When hexagonal NaAg3Ge2O6 (P6322, No. 182) (gap: HSE06, wavelength: 589, thickness: 500) is calculated with r²SCAN with independent particles and HSE06's gap, at long wavelengths, the static refractive index in the independent-particle approximation is 2.22 and the long-wavelength birefringence in the independent-particle approximation is 0.034. We ran r²SCAN+rVV10 with independent particles and HSE06's gap, at long wavelengths on orthorhombic BaAg2SiS4 (I222, No. 23) (gap: HSE06, wavelength: 589, thickness: 500) and found that its static refractive index in the independent-particle approximation is 2.38 and its long-wavelength birefringence in the independent-particle approximation is 0.134. We ran r²SCAN+rVV10 with independent particles and HSE06's gap, at long wavelengths on hexagonal magnesium tetraborate (P6122, No. 178) (gap: HSE06, wavelength: 150, thickness: 500) and found that its static refractive index in the independent-particle approximation is 1.66 and its long-wavelength birefringence in the independent-particle approximation is 0.007.